First-principles data

Compound; Symmetry; System; Theory; Remark; Result
Cu4PtIr3; No. 12; Mn substitutional on Cu (Mn_Cu) (next to 6 Cu and 6 Ir), 1 in 16; PBEsol; doubtful; total magnetic moment per cell 2.969 μB
tetragonal SiS2; No. 122; Fe substitutional on Si (Fe_Si), 1 in 8; PBEsol+SOC; -; "total magnetic moment per cell 3.996 μB; max. atomic spin moment ms 2.915 μB; maximum absolute m_orb over all atomic sites 0.030 μB"